Simulation summary

Q: What does PBE+SOC give for D022-TiGa3 (I4/mmm)?
A: The volume of the conventional unit cell is 127.4 Å³ and the number of atoms in the cell is 8.

Q: What does r2SCAN+rVV10 give for VHf2Se6 (P-31m)?
A: The volume of the unit cell (9 atoms) is 213.1 Å³ and the volume per atom is 23.68 Å³.

Q: What does TM give for BaY2S3 (P-3m1)?
A: The unit-cell volume (Z = 1) is 142.8 Å³.

Task: estimate the PET-OMat-S (machine-learned potential) result for CuAu-I ordered InGaAs2.
Answer: unit-cell volume 106.8 Å³, number of formula units Z 1 and volume per atom 26.69 Å³

Q: What does r²SCAN give for Y4AlSe3 (Pm-3m)?
A: The cell volume V is 198.3 Å³, the number of atoms in the cell is 8 and the volume per atom is 24.79 Å³.

Q: What does PET-MAD-S 1.6+D3(BJ) (machine-learned potential) give for Cs3Rb5Pb2Cl12 (R32)?
A: The conventional cell volume (hexagonal axes, 66 atoms) is 2290 Å³.

Task: estimate the AM05 result for Rb5AuI4 (I4/mmm).
Answer: unit-cell volume (20 atoms) 1009 Å³

Task: estimate the rev-vdW-DF2 result for ZnSc2Se4 (Fd-3m).
Answer: unit cell volume (56 atoms) 1344 Å³

Q: What does r2SCAN+U give for Y2FeRuO7 (Imma)?
A: The volume of the conventional unit cell is 520.5 Å³, the number of atoms in the cell is 44 and the volume per atom is 11.83 Å³.

Q: What does r2SCAN+U give for RbCa2PuCl8 (P2/m)?
A: The unit cell volume is 374.2 Å³, the number of formula units Z is 1 and the volume per atom is 31.18 Å³.

Q: What does MACE-MPA-0 (machine-learned potential) give for In3Ga2Sb2As3 (Cm)?
A: The cell volume V is 593.0 Å³ and the number of formula units Z is 2.

Task: estimate the r²SCAN result for Pd3Pt4Zn2 (C2/m).
Answer: unit cell volume 265.7 Å³ and number of atoms in the cell 18

Task: estimate the PET-MAD-S 1.6 (machine-learned potential) result for V2W5N7 (Amm2).
Answer: unit-cell volume 273.1 Å³ and number of atoms in the cell 28

Task: estimate the MACE-MPA-0+D3(BJ) (machine-learned potential) result for GeSi2N4 (Imma).
Answer: cell volume (28 atoms) 247.0 Å³ and volume per atom 8.821 Å³

Task: estimate the TM result for A15 Nb3Ge (Pm-3n).
Answer: unit cell volume 134.5 Å³ and number of atoms in the cell 8

Q: What does HSE give for Zn4OTe3 (P-43m)?
A: The volume of the conventional unit cell is 189.9 Å³, the number of formula units Z is 1 and the volume per atom is 23.73 Å³.

Q: What does r²SCAN give for MgZn3S4 (P3m1)?
A: The unit-cell volume (8 atoms) is 162.6 Å³ and the volume per atom is 20.33 Å³.

Task: estimate the r2SCAN+rVV10 result for Mg4SnO5 (I4/mmm).
Answer: conventional cell volume (Z = 4) 436.0 Å³

Task: estimate the GGA-PBEsol result for LaAgO3 (Pm-3m).
Answer: cell volume 65.56 Å³, number of atoms in the cell 5 and volume per atom 13.11 Å³

Q: What does DFT-LDA give for Zn2SSe (P-4m2)?
A: The unit cell volume (8 atoms) is 161.7 Å³.

Task: estimate the r²SCAN result for Ti2In (Cmcm).
Answer: unit-cell volume 220.7 Å³ and number of formula units Z 4

Task: estimate the r²SCAN result for SrPdSn (Pnma).
Answer: conventional cell volume (Z = 4) 297.7 Å³ and volume per atom 24.81 Å³

Q: What does r2SCAN+D3(BJ)-ATM give for monoclinic Cu2GeS3 (Cc)?
A: The volume of the unit cell is 433.1 Å³ and the number of atoms in the cell is 24.

Q: What does PET-OMat-S (machine-learned potential) give for Ti2Mo2CN (I-4m2)?
A: The unit cell volume (12 atoms) is 153.1 Å³.